First-principles data

K2Te [Fm-3m], -1% uniaxial strain along [001] by HSE06@PBE -> calculated smallest direct gap 2.904 eV